We ran r²SCAN on TlLuS2 (R-3m) and found that its cell volume V (hexagonal axes, Z = 3) is 300.7 Å³ and its volume per atom is 25.06 Å³. We ran PBEsol on Y2TaBiO8 (I-4m2) and found that its cell volume V (Z = 2) is 359.0 Å³ and its volume per atom is 14.96 Å³. When KCuP (P63/mmc) is calculated with PBEsol, the cell volume V is 132.4 Å³, the number of formula units Z is 2 and the volume per atom is 22.07 Å³. We ran MACE-MPA-0 (machine-learned potential) on LuZrNO2 (Pmma) and found that its cell volume V is 141.4 Å³, its number of formula units Z is 2 and its volume per atom is 14.14 Å³. We ran HSE06 on MgZnHfO4 (Cm) and found that its cell volume V is 179.5 Å³ and its number of formula units Z is 2. When wurtzite aluminum nitride (P63mc) is calculated with PBE, the cell volume V (Z = 2) is 42.56 Å³. We ran PBEsol on cubic perovskite cesium cadmium fluoride (Pm-3m) and found that its cell volume V is 89.13 Å³ and its number of formula units Z is 1. When FePt2Ga (P4/mmm) is calculated with PET-OMat-S (machine-learned potential), the cell volume V (Z = 1) is 58.13 Å³.